Computed values

Compound; Space group; Theory; Ratio of absorption cross-section to particle volume for a small sphere suspended in water at wavelengths of 400 to 700 nm [μm²/μm³]; Ratio of absorption cross-section to particle volume for a small sphere suspended in water at wavelengths of 700 to 1350 nm [μm²/μm³]
CoNi2Zn; Pmmm, orthorhombic; r2SCAN; 17; 3.8
YNi4In; F-43m, cubic; r2SCAN; 21; 4.3
CuGa2Te4; P-42m; r2SCAN+rVV10; 5.7; 11
Hf2NbBi; P4/mmm; r2SCAN; 12; 4.6